First-principles data

Q: What does HSE06 with spin-orbit coupling give for Ra2LaBiO6 (space group C2/m)?
A: The HSE06 band-gap energy (SOC included) is 3.64 eV, the HSE06 spin-splitting energy ΔE at the VBM is 0.000 meV, the HSE06 Rashba coefficient αR at the VBM is 0.00 eV Å, the spin splitting at the bottom of the conduction band with the HSE06 hybrid functional is 0.000 meV, the αR (CBM, HSE06) is 0.00 eV Å and the HSE06 VBM valley splitting is 0.000 meV.

Task: estimate the HSE06 with spin-orbit coupling result for LuI2Br (space group C2/m).
Answer: HSE06 band-gap energy (SOC included) 3.71 eV, HSE06 spin-splitting energy ΔE at the VBM 0.000 meV, HSE06 Rashba coefficient αR at the VBM 0.00 eV Å, spin splitting at the bottom of the conduction band with the HSE06 hybrid functional 0.000 meV, αR (CBM, HSE06) 0.00 eV Å and HSE06 VBM valley splitting 0.000 meV

Task: estimate the HSE06 with spin-orbit coupling result for Ba4SbTe2F7 (space group R3m, rhombohedral).
Answer: HSE06 band-gap energy (SOC included) 0.64 eV, HSE06 spin-splitting energy ΔE at the VBM 24 meV, HSE06 Rashba coefficient αR at the VBM 0.41 eV Å, proportion of spin along one axis at the top of the valence band (HSE06 functional) 50 %, overall proportion of VBM spin polarization along one axis from HSE06 50 % and spin splitting at the bottom of the conduction band with the HSE06 hybrid functional 10 meV

Q: What does HSE06 with spin-orbit coupling give for ordered TaPtGa0.5Al0.5 (space group P-4m2, tetragonal)?
A: The HSE06 band-gap energy (SOC included) is 1.23 eV, the HSE06 spin-splitting energy ΔE at the VBM is 394 meV, the spin splitting at the bottom of the conduction band with the HSE06 hybrid functional is 4 meV, the αR (CBM, HSE06) is 0.22 eV Å, the single-axis share of the spin texture at the conduction band minimum in HSE06 is 50 % and the overall proportion of CBM spin polarization along one axis from HSE06 is 50 %.